Calculated properties

r2SCAN with HSE06 band edges gives Mo3Co on an a-HfSiO4 substrate (remark: a learned potential made the glass; doubtful) a Schottky barrier Φ_p of 4.571 eV.
r2SCAN with HSE06 band edges predicts that crystalline Ag on an a-Al2O3 substrate, with 7 O/nm² at the interface (remark: a learned potential made the glass; doubtful) has a Schottky barrier Φ_p of 2.011 eV.
r2SCAN with HSE06 band edges gives Ni3Be on an a-ZrO2 substrate (remark: a learned potential made the glass; doubtful) a Schottky barrier Φ_p of 3.56 eV.
r2SCAN with HSE06 band edges gives crystalline Nb3TaC4 on an a-Al2O3 substrate, with 7 O/nm² at the interface (remark: a learned potential made the glass; doubtful) a Schottky barrier Φ_p of 3.684 eV.
r2SCAN+rVV10 with HSE06 band edges predicts that TiSi2(010) [Cmcm]/monoclinic Bi2In4S9(100) (remark: this method failed a lab check: a barrier's change between two metals on one substrate) has a Schottky barrier Φ_p of 2.10 eV.
r2SCAN with HSE06 band edges gives Mo3Co on amorphous SiO2 (remark: a learned potential made the glass; doubtful) a Schottky barrier Φ_p of 5.096 eV.
r2SCAN with HSE06 band edges gives crystalline Ta3MoN4 on amorphous HfO2 with 2 O/nm² between them (remark: a learned potential made the glass; doubtful) a Schottky barrier Φ_p of 3.88 eV.
r2SCAN with HSE06 band edges predicts that crystalline Pt3Ag on amorphous ZrO2 with 2 O/nm² between them (remark: a learned potential made the glass; doubtful) has a Schottky barrier Φ_p of 2.251 eV.
r2SCAN with HSE06 band edges predicts that Ga3Ni on an a-SiO2 substrate (remark: a learned potential made the glass; doubtful) has a Schottky barrier Φ_p of 4.996 eV.
r2SCAN with hybrid band edges gives a-Ba0.7La0.3O1.15 in contact with GaN (remark: a learned potential made the glass) a valence band discontinuity (barrier for holes) of -0.196 eV.
r2SCAN+rVV10 with HSE06 band edges gives a Ti(0001) contact to 1L-BiOI (remark: this method failed a lab check: a barrier's change between two contacts, against spectra) a Schottky barrier Φ_p of 2.68 eV.
r2SCAN with HSE06 band edges predicts that crystalline Nb3TaC4 on an a-HfO2 substrate, with 4.5 O/nm² at the interface (remark: a learned potential made the glass; doubtful) has a Schottky barrier Φ_p of 3.96 eV.
r2SCAN with HSE06 band edges gives crystalline Pt3Ir on amorphous ZrO2 with 2 O/nm² between them (remark: a learned potential made the glass; doubtful) a Schottky barrier Φ_p of 2.429 eV.
r2SCAN with HSE06 band edges predicts that Os3Ta on an a-ZrO2 substrate (remark: a learned potential made the glass; doubtful) has a Schottky barrier Φ_p of 3.64 eV.
r2SCAN with HSE06 band edges gives crystalline NiPt on an a-HfO2 substrate, with 7 O/nm² at the interface (remark: a learned potential made the glass; doubtful) a Schottky barrier Φ_p of 1.942 eV.
r2SCAN with HSE06 band edges gives crystalline NiW on an a-HfO2 substrate, with 2 O/nm² at the interface (remark: a learned potential made the glass; doubtful) a Schottky barrier Φ_p of 3.722 eV.
r2SCAN with HSE06 band edges predicts that Bi on an a-Al2O3 substrate (remark: a learned potential made the glass; doubtful) has a Schottky barrier Φ_p of 4.05 eV.
r2SCAN with hybrid band edges gives a-Si0.6Dy0.4O1.54N0.17 in contact with GaN (remark: a learned potential made the glass; 4f levels left out) a valence band discontinuity (barrier for holes) of 0.608 eV.
r2SCAN with HSE06 band edges predicts that crystalline HfC on an a-ZrO2 substrate, with 2 O/nm² at the interface (remark: a learned potential made the glass; doubtful) has a Schottky barrier Φ_p of 2.567 eV.
r2SCAN with HSE06 band edges gives Zr3Ru on an a-HfSiO4 substrate (remark: a learned potential made the glass; doubtful) a Schottky barrier Φ_p of 4.876 eV.
r2SCAN with HSE06 band edges predicts that largely disordered La3Ti on amorphous Al2O3 with 4.5 O/nm² between them (remark: a learned potential made the glass; doubtful) has a Schottky barrier Φ_p of 5.402 eV.
r2SCAN with HSE06 band edges predicts that crystalline VW on an a-Al2O3 substrate, with 4.5 O/nm² at the interface (remark: a learned potential made the glass; doubtful) has a Schottky barrier Φ_p of 3.964 eV.
r2SCAN with hybrid band edges predicts that amorphous Nd0.7Ta0.3O1.8 on GaN (remark: a learned potential made the glass; 4f levels left out) has a valence band discontinuity (barrier for holes) of 0.677 eV.
r2SCAN with HSE06 band edges gives crystalline W3MoC4 on an a-Al2O3 substrate (remark: a learned potential made the glass; doubtful) a Schottky barrier Φ_p of 3.961 eV.
r2SCAN with hybrid band edges predicts that amorphous Al2O3 on GaP(001) (remark: a learned potential made the glass; this method failed its lab check) has a valence band discontinuity (barrier for holes) of 3.39 eV and an IPE threshold of 3.72 eV.
r2SCAN with HSE06 band edges gives AlCd on an a-Al2O3 substrate (remark: a learned potential made the glass; doubtful) a Schottky barrier Φ_p of 4.69 eV.
r2SCAN with HSE06 band edges gives Pt3Nb on an a-Al2O3 substrate (remark: a learned potential made the glass; doubtful) a Schottky barrier Φ_p of 3.47 eV.
r2SCAN with HSE06 band edges gives crystalline W3Lu on amorphous Al2O3 (remark: a learned potential made the glass; doubtful) a Schottky barrier Φ_p of 4.379 eV.
r2SCAN+rVV10 with HSE06 band edges predicts that hexagonal C(0001)/tetragonal Bi2O2Se(112) (remark: this method failed a lab check: a barrier's change between two metals on one substrate) has a Schottky barrier Φ_p of 0.57 eV.
r2SCAN with HSE06 band edges gives crystalline V3AlN4 on an a-HfO2 substrate, with 7 O/nm² at the interface (remark: a learned potential made the glass; doubtful) a Schottky barrier Φ_p of 3.915 eV.
r2SCAN with HSE06 band edges predicts that crystalline CrMo on an a-Al2O3 substrate, with 2 O/nm² at the interface (remark: a learned potential made the glass; doubtful) has a Schottky barrier Φ_p of 4.179 eV.
r2SCAN with hybrid band edges predicts that amorphous Ti0.7Mg0.3O1.7 on 4H-SiC (remark: a learned potential made the glass) has a valence band discontinuity (barrier for holes) of 2.064 eV.